Simulation summary

Crystal; Space group; Method; Result
pyrochlore Lu2Ti2O7; Fd-3m; HSE06; volume of the conventional unit cell (88 atoms) 997.9 Å³
tetragonal BiCd2Cs2Sb; P4mm; LDA; "volume of the conventional unit cell (6 atoms) 206.1 Å³; volume per atom 34.36 Å³"
trigonal CdGeO6Te; P312; r2SCAN; unit-cell volume (Z = 1) 108.0 Å³
tetragonal Au4Nb; I4/mmm; PBEsol; unit cell volume (10 atoms) 169.7 Å³
InGaO3; R3c; PBE; unit-cell volume (hexagonal axes, Z = 6) 349.1 Å³
hexagonal ReS2Te2Ti; P-6m2; LDA; "cell volume V 119.2 Å³; number of formula units Z 1; volume per atom 19.86 Å³"
tetragonal C6MoTa2V3; P4mm; HSE06; cell volume (Z = 1) 118.4 Å³
hexagonal ScTi6V; P-6m2; PET-OMAD-S (machine-learned potential); "unit-cell volume 134.6 Å³; number of formula units Z 1"
cubic Al2BaLaO6; Fm-3m; HSE06; "cell volume (Z = 4) 452.1 Å³; volume per atom 11.30 Å³"
orthorhombic FSeY; Cmcm; r2SCAN+D4; "unit cell volume 248.8 Å³; number of atoms in the cell 12"
orthorhombic Al2TaTi; Amm2; PBEsol; volume of the unit cell (Z = 6) 384.9 Å³
BiVO4; Cmmm; PBEsol; unit-cell volume (Z = 2) 152.1 Å³
monoclinic Au8Mg3; C2/m; PBEsol; "conventional cell volume 372.6 Å³; number of formula units Z 2; volume per atom 16.94 Å³"
orthorhombic BrClGeI2Rb2; Immm; HSE06; "cell volume 543.8 Å³; number of atoms in the cell 14; volume per atom 38.84 Å³"
hexagonal AlN3Ti4; P63/mmc; BLYP; "cell volume V 187.8 Å³; number of atoms in the cell 16"
orthorhombic AlAs2Ga4Sb3; Imm2; LDA; "volume of the conventional unit cell 516.6 Å³; number of atoms in the cell 20"